First-principles data

We ran r2SCAN meta-GGA on LaYCu4 [Immm] and found that its net magnetic moment is 0.00 μB/formula unit.
We ran DFT (PBE) on CsSrInSe$_3$ [Cmcm] and found that its magnetic moment is 0.00 μB per formula unit.
We ran r²SCAN+rVV10 on titanium(III) oxychloride [Pmmn] (remark: in its own antiferromagnetic order) and found that its magnetic moment is 0.00 μB/formula unit.
When TaV$_2$MoSe$_6$ [R3] is calculated with DFT (PBE) (remark: doubtful; another spin order may be lower), the magnetic moment is 2.84 μB/formula unit.
We ran r2SCAN meta-GGA on Ac$_4$InTe$_3$ [Cmmm] and found that its net moment is 0.00 μB/formula unit.
When Pt$_2$HfGa [Cmcm] is calculated with r2SCAN meta-GGA, the magnetic moment per formula unit is 0.00 μB.
We ran r2SCAN meta-GGA on WSi$_{12}$As$_6$ [R-3] and found that its total spin moment is 0.00 μB/formula unit.
We ran r2SCAN meta-GGA on La$_2$Mo$_2$N$_5$ [P4/mmm] and found that its magnetic moment is 0.00 μB per formula unit.
When Au$_4$Cr [I4/m] is calculated with OFR2 (remark: not the ground state), the net moment per formula unit is 3.92 μB.
We ran DFT (PBE) on Ni$_2$Be$_3$B$_2$ [C2/c] and found that its total magnetization is 0.00 μB per formula unit.
When pseudobrookite Ga$_2$TiO$_5$ is calculated with DFT (PBE), the magnetic moment is 0.00 μB/formula unit.
When Ti2Mn2Co2GaAl [P-4m2] is calculated with BLYP (remark: another spin order may be lower), the magnetic moment is 1.82 μB/formula unit.
When NiSe4 [P1] is calculated with r²SCAN+rVV10, the total spin moment is 0.01 μB per formula unit.
We ran r²SCAN+rVV10 on (AsF$_3$)(BF$_3$) [P1] and found that its net moment per formula unit is 0.00 μB.
When GdIr$_2$Ga$_2$ [I4/mmm] is calculated with r2SCAN meta-GGA (remark: another spin order may be lower), the magnetic moment per formula unit is 7.24 μB.
We ran r²SCAN+U on bismuth chromite [I-42d] and found that its total magnetic moment per formula unit is 2.29 μB.
When FeCoPd$_2$ [Cmmm] is calculated with rSCAN (remark: another spin order may be lower), the total spin moment per formula unit is 5.9 μB.
We ran r²SCAN+rVV10 on tetragonal BiOI [P4/nmm] and found that its total magnetic moment per formula unit is 0.00 μB.
When AgAlGeS4 [I-4] is calculated with HSE06 hybrid DFT, the net moment per formula unit is 0.00 μB.
When ScNb$_3$O$_6$ [P6$_3$22] is calculated with DFT (PBE), the magnetic moment is 0.00 μB/formula unit.
We ran r2SCAN meta-GGA on CsBa$_3$Ca$_{12}$Nb$_{16}$O$_{48}$ [Fm-3] and found that its total spin moment per formula unit is 0.00 μB.
When CoPt$_4$Cu$_3$ [I4/mmm] is calculated with PBEsol+SOC, the total magnetization is 0.00 μB per formula unit.
When hexagonal GOS is calculated with r²SCAN+rVV10, the total magnetization is 0.00 μB per formula unit.
When Mn$_2$FeCl$_6$ [P2/m] is calculated with r²SCAN+U+rVV10, the total spin moment is 10.00 μB per formula unit.
We ran DFT (PBEsol) on Mn5Ni [P4/mmm] (remark: doubtful; another spin order may be lower) and found that its magnetic moment is 1.10 μB/formula unit.
When Fe$_7$Co [I4/mmm] is calculated with r2SCAN meta-GGA, the total magnetic moment is 20.26 μB/formula unit.
When Sr$_{15}$Ge$_{16}$IrO$_{48}$ [I-42m] is calculated with r2SCAN meta-GGA (remark: the magnetic order is undecided), the total magnetic moment is 3.01 μB per formula unit.
We ran r2SCAN meta-GGA on ReCo3Al4 [R-3m] and found that its magnetic moment is 0.00 μB per formula unit.
We ran r2SCAN meta-GGA on titanium dioxide [Fd-3m] and found that its magnetic moment is 0.00 μB per formula unit.
We ran r2SCAN meta-GGA on La$_6$Mg$_2$CoRu [Fm-3m] and found that its magnetic moment per formula unit is 0.00 μB.
When CsZrSe$_2$ [R-3m] is calculated with r²SCAN+rVV10, the net moment per formula unit is 0.00 μB.
When CuHgF$_7$ [C2/c] is calculated with r2SCAN meta-GGA, the magnetic moment per formula unit is 0.00 μB.